DFT results

Formula & Symmetry & Case & Method & Atomic volume [Å^3/atom] \\
\hline
ZrS$_2$Br$_2$ & C2/m, monoclinic & - & rVV10 & 26.6 \\
CuSc$_{0.733}$Ga$_{0.267}$O$_2$ & R-3m, rhombohedral & random substitutional alloy & r2SCAN & 12.2 \\
Rb6AlP3 & P21/m & - & r2SCAN+rVV10 & 31.8 \\
AgAuSb$_2$Te$_2$ & Cc, monoclinic & - & r2SCAN+rVV10 & 27.7 \\
Nb$_{14}$VSn & P4/mmm, tetragonal & - & r2SCAN & 18.0 \\
K2N2Se & C2/c & - & r2SCAN+rVV10 & 23.5 \\
Cs$_2$AuF & R-3m, rhombohedral & - & PBEsol & 33.9 \\
PdNiCuSi & I-4m2, tetragonal & - & r2SCAN & 12.0 \\
NaLuO$_2$ & P6$_3$/mmc, hexagonal & under uniaxial strain of +2% in the [1-100] direction & r2SCAN+rVV10 & 13.2 \\
Mn3NiPt12 & P4/mmm & - & r2SCAN & 14.8 \\
CaP$_4$ & P2$_1$/c, monoclinic & - & PET-OMAD-S (machine-learned potential) & 22.4 \\
PbP & P-3m1, trigonal & - & rVV10 & 26.3 \\